Ca2LuSbO6 in R-3 / DFT (r2SCAN) / formation energy -2.93 eV/atom
IrRhGe2 in Pmc21, 1 + 1 superlattice / DFT-PBEsol / formation energy -0.46 eV/atom
InMgNiRu in F$\bar{4}$3m / DFT (r2SCAN) / formation energy -0.09 eV/atom
Co$_3$Fe$_2$Ge in C2/m / hybrid DFT (HSE06) (remark: doubtful) / formation energy -0.26 eV/atom
C$_2$Sb$_2$TiZr$_3$ in P3m1 / DFT (r2SCAN) / formation energy -0.85 eV/atom
As$_2$Ga$_2$NSb in P3m1 / DFT-PBEsol / formation energy 0.08 eV/atom
AlLi$_5$O$_4$ in Pmmn / DFT (r2SCAN) / formation energy -2.39 eV/atom
Sc2HfAgN in P4/mmm / DFT (r2SCAN) / formation energy -0.92 eV/atom
Ag$_3$Pt$_7$ in Amm2 / DFT (r2SCAN) / formation energy 0.02 eV/atom
Fe$_4$MnPt$_3$ in Pm / BLYP (remark: doubtful: it includes the strain energy of another functional's geometry) / formation energy -0.04 eV/atom
P$_2$ScZr in P6$_3$/mmc / DFT (r2SCAN) / formation energy -1.60 eV/atom
LaYSiN2O2 in P3m1 / hybrid DFT (HSE06) / formation energy -2.03 eV/atom
Ca$_3$Ir$_2$Zn$_3$ in Cmcm / DFT (r2SCAN) / formation energy -0.42 eV/atom
Fe$_2$Hf$_3$Ti in Amm2 / DFT-PBEsol / formation energy -0.15 eV/atom
Al$_4$PdPtSr$_2$ in Amm2 / DFT (r2SCAN) / formation energy -0.77 eV/atom
LaNi2GeAs in I4mm / DFT (r2SCAN) / formation energy -0.82 eV/atom
Ga$_8$Mn$_4$Zr in I4/mmm / DFT (r2SCAN) / formation energy -0.23 eV/atom
HgIn$_4$Pd in Imma / DFT-PBEsol / formation energy -0.21 eV/atom
CuGaPd$_{14}$ in Amm2 / DFT (r2SCAN) / formation energy -0.12 eV/atom
matlockite-type SrClF in P4/nmm / DFT-PBEsol / formation energy -3.31 eV/atom
Mg3Zr in Pm-3m / DFT (r2SCAN) / formation energy 0.03 eV/atom
CuS$_3$ScSr in Cmcm / DFT (r2SCAN) / formation energy -1.86 eV/atom
Al$_5$SbSr$_5$ in P$\bar{6}$m2 / DFT (r2SCAN) / formation energy -0.50 eV/atom
AsGa$_3$InPSb$_2$ in I2$_1$2$_1$2$_1$ / PET-OMat-S (machine-learned potential) / formation energy -0.19 eV/atom